Calculated properties

Compound; Functional; Remark; Vibrational entropy (300 K) [k_B per atom]; Vibrational zero-point energy [meV per atom]
non-crystalline Si₀.₃₅Hf₀.₃₄La₀.₃₁O₁.₁₄N₀.₄₇; r2SCAN+rVV10; a learned potential made the glass; 2.36; 76.5